According to CHGNet 0.3.0 (machine-learned potential), orthorhombic aluminium tungstate has a unit cell volume of 1117 Å³ and a number of formula units Z of 4.